compound  symmetry  method  result
diindium pentatelluride(II)  C2/c  r2SCAN+rVV10  conventional cell volume (Z = 12) 2935 Å³
C14H14N4O6  P-1  HSE06+D3  unit cell volume 340.4 Å³; number of atoms in the cell 38